HfNi3Ge2 in C2/m was studied in r2SCAN, intrinsic part, bands filled at 300 K (remark: without its moments), where its SHC for spin along the spin-current direction (r2SCAN) equals 166 ħ/e S/cm and its intrinsic spin Hall conductivity calculated with r²SCAN equals 93 ħ/e S/cm.
rhombohedral Al3NiZr2 in R-3m was studied in r2SCAN, intrinsic part, bands filled at 300 K (remark: without its moments), where its SHC for spin along the spin-current direction (r2SCAN) equals 112 ħ/e S/cm and its intrinsic spin Hall conductivity calculated with r²SCAN equals 15 ħ/e S/cm.